First-principles data

- TiNbSb [P4/nmm]: hybrid DFT (HSE06) volume of the conventional unit cell (Z = 2) 109.9 Å³, volume per atom 18.31 Å³
- NaCl-type GaP: DFT (r2SCAN) volume of the conventional unit cell 134.1 Å³, number of formula units Z 4
- tetragonal Fr2PdH4 [I4/mmm]: PET-MAD-S 1.6 (machine-learned potential) volume of the conventional unit cell 380.5 Å³, number of formula units Z 2
- tetragonal CsAgCl2 [P4/mmm]: MACE-MPA-0 (machine-learned potential) volume of the conventional unit cell (Z = 1) 134.2 Å³
- CdCl2-type NiCl2: hybrid DFT (HSE06) volume of the conventional unit cell (hexagonal axes) 210.2 Å³, number of atoms in the cell 9, volume per atom 23.35 Å³
- Ni3Ti-type ZrPd3: r²SCAN+rVV10 volume of the conventional unit cell (Z = 4) 253.0 Å³
- orthorhombic Sc3InN4 [Cmmm]: PET-OMat-S+D3(BJ) (machine-learned potential) volume of the conventional unit cell 185.5 Å³, number of formula units Z 2
- orthorhombic Sm3IrO7 [P2_12_12_1]: DFT (r2SCAN) volume of the conventional unit cell (44 atoms) 596.6 Å³